Calculated properties

Ga1 O1 Sb1 Sr1 (space group P6$_{3}$mc); r²SCAN with spin–orbit coupling; intrinsic a-axis conductivity per unit relaxation time (σ$_{a}$/τ) at T = 600 K 0.00014 ×10¹⁸ per Ω m s; intrinsic a-axis conductivity per unit relaxation time (σ$_{a}$/τ) at T = 900 K 0.012 ×10¹⁸ per Ω m s; σ$_{c}$/τ (undoped, 600 K) 6e-06 ×10¹⁸ per Ω m s; σ$_{c}$/τ (undoped, 900 K) 0.00041 ×10¹⁸ per Ω m s
As1 Sb3 Te6 (space group P2$_{1}$/m); HSE06 with spin–orbit coupling; undoped σ/τ along the least conducting axis at 300 K 0.0067 ×10¹⁸ per Ω m s; undoped σ/τ along the least conducting axis at 600 K 0.16 ×10¹⁸ per Ω m s; undoped σ/τ along the least conducting axis at 900 K 0.56 ×10¹⁸ per Ω m s
ordered BiTe$_{0.5}$S$_{2.5}$ (space group Cmcm); HSE06 with spin–orbit coupling; intrinsic a-axis conductivity per unit relaxation time (σ$_{a}$/τ) at T = 300 K 0.00023 ×10¹⁸ per Ω m s; intrinsic a-axis conductivity per unit relaxation time (σ$_{a}$/τ) at T = 600 K 0.19 ×10¹⁸ per Ω m s; intrinsic a-axis conductivity per unit relaxation time (σ$_{a}$/τ) at T = 900 K 2.2 ×10¹⁸ per Ω m s; b-axis electrical conductivity per relaxation time σ/τ of the undoped material at 300 K 8.4e-06 ×10¹⁸ per Ω m s; b-axis electrical conductivity per relaxation time σ/τ of the undoped material at 600 K 0.0055 ×10¹⁸ per Ω m s; b-axis electrical conductivity per relaxation time σ/τ of the undoped material at 900 K 0.055 ×10¹⁸ per Ω m s
CaRu2P2 (space group I4/mmm); HSE06 with spin–orbit coupling; intrinsic a-axis conductivity per unit relaxation time (σ$_{a}$/τ) at T = 300 K 360 ×10¹⁸ per Ω m s; intrinsic a-axis conductivity per unit relaxation time (σ$_{a}$/τ) at T = 600 K 360 ×10¹⁸ per Ω m s; intrinsic a-axis conductivity per unit relaxation time (σ$_{a}$/τ) at T = 900 K 360 ×10¹⁸ per Ω m s; σ$_{c}$/τ (undoped, 300 K) 560 ×10¹⁸ per Ω m s; σ$_{c}$/τ (undoped, 600 K) 560 ×10¹⁸ per Ω m s; σ$_{c}$/τ (undoped, 900 K) 560 ×10¹⁸ per Ω m s
Bi1 La1 O1 Se2 (space group P4/nmm); HSE06 with spin–orbit coupling; electrical conductivity per relaxation time σ/τ of the undoped material at 300 K 0.0021 ×10¹⁸ per Ω m s; electrical conductivity per relaxation time σ/τ of the undoped material at 600 K 0.28 ×10¹⁸ per Ω m s; electrical conductivity per relaxation time σ/τ of the undoped material at 900 K 1.6 ×10¹⁸ per Ω m s
O3 Tl4 (space group P2$_{1}$/m); HSE06 with spin–orbit coupling; undoped electrical conductivity over relaxation time along the best-conducting direction at 600 K 7.8e-05 ×10¹⁸ per Ω m s; undoped electrical conductivity over relaxation time along the best-conducting direction at 900 K 0.0072 ×10¹⁸ per Ω m s; intrinsic conductivity per relaxation time σ/τ at 600 K along the second most conductive axis 5.6e-05 ×10¹⁸ per Ω m s; intrinsic conductivity per relaxation time σ/τ at 900 K along the second most conductive axis 0.0051 ×10¹⁸ per Ω m s; undoped σ/τ along the least conducting axis at 600 K 5e-05 ×10¹⁸ per Ω m s; undoped σ/τ along the least conducting axis at 900 K 0.0050 ×10¹⁸ per Ω m s
Bi4GeTe7 (space group P-3m1); r²SCAN with spin–orbit coupling (remark: The undoped crystal's own electrons and holes change the coefficient by 10 μV/K or more up to 10¹⁹ per cm³ at 300 K, up to 10²⁰ at 600 K and up to 10²⁰ at 900 K, and the second set's often at heavier doping and lower temperature too. Those values hang on the gap, and on giving electrons and holes the same relaxation time. r2SCAN can close a real gap. HSE06 gives these bands a gap of 0.01 eV); electrical conductivity per relaxation time σ/τ of the undoped material at 300 K 0.55 ×10¹⁸ per Ω m s; electrical conductivity per relaxation time σ/τ of the undoped material at 600 K 2.2 ×10¹⁸ per Ω m s; electrical conductivity per relaxation time σ/τ of the undoped material at 900 K 4.6 ×10¹⁸ per Ω m s
Nb1 P2 S8 (space group Cmce); r²SCAN with spin–orbit coupling (remark: The undoped crystal's own electrons and holes change the coefficient by 10 μV/K or more up to 10¹⁸ per cm³ at 900 K, and the second set's often at heavier doping and lower temperature too. Those values hang on the gap, and on giving electrons and holes the same relaxation time. r2SCAN usually makes a gap too narrow. HSE06 gives these bands a gap of 2.25 eV; The holes are so heavy that they may hop rather than move in bands, which the calculation assumes); electrical conductivity per relaxation time σ/τ of the undoped material at 900 K 0.00030 ×10¹⁸ per Ω m s
ordered ZnTe$_{0.5}$Se$_{0.5}$ (space group P3m1); HSE06 with spin–orbit coupling; intrinsic a-axis conductivity per unit relaxation time (σ$_{a}$/τ) at T = 600 K 2.2e-05 ×10¹⁸ per Ω m s; intrinsic a-axis conductivity per unit relaxation time (σ$_{a}$/τ) at T = 900 K 0.0021 ×10¹⁸ per Ω m s; σ$_{c}$/τ (undoped, 600 K) 1.5e-05 ×10¹⁸ per Ω m s; σ$_{c}$/τ (undoped, 900 K) 0.0015 ×10¹⁸ per Ω m s
Cu1 O1 Rb1 (space group I4/mmm); r²SCAN with spin–orbit coupling (remark: The undoped crystal's own electrons and holes change the coefficient by 10 μV/K or more up to 10¹⁸ per cm³ at 900 K, and the second set's often at heavier doping and lower temperature too. Those values hang on the gap, and on giving electrons and holes the same relaxation time. r2SCAN usually makes a gap too narrow; The holes are so heavy that they may hop rather than move in bands, which the calculation assumes); intrinsic a-axis conductivity per unit relaxation time (σ$_{a}$/τ) at T = 900 K 0.0022 ×10¹⁸ per Ω m s; σ$_{c}$/τ (undoped, 900 K) 0.00045 ×10¹⁸ per Ω m s
In1 Sb1 Se1 (space group Pm); HSE06 with spin–orbit coupling; undoped electrical conductivity over relaxation time along the best-conducting direction at 900 K 0.0021 ×10¹⁸ per Ω m s; intrinsic conductivity per relaxation time σ/τ at 900 K along the second most conductive axis 0.0017 ×10¹⁸ per Ω m s; undoped σ/τ along the least conducting axis at 900 K 0.0010 ×10¹⁸ per Ω m s
Pd2 Si3 Y3 (space group Cmcm); HSE06 with spin–orbit coupling; intrinsic a-axis conductivity per unit relaxation time (σ$_{a}$/τ) at T = 300 K 210 ×10¹⁸ per Ω m s; intrinsic a-axis conductivity per unit relaxation time (σ$_{a}$/τ) at T = 600 K 210 ×10¹⁸ per Ω m s; intrinsic a-axis conductivity per unit relaxation time (σ$_{a}$/τ) at T = 900 K 210 ×10¹⁸ per Ω m s; b-axis electrical conductivity per relaxation time σ/τ of the undoped material at 300 K 200 ×10¹⁸ per Ω m s; b-axis electrical conductivity per relaxation time σ/τ of the undoped material at 600 K 200 ×10¹⁸ per Ω m s; b-axis electrical conductivity per relaxation time σ/τ of the undoped material at 900 K 200 ×10¹⁸ per Ω m s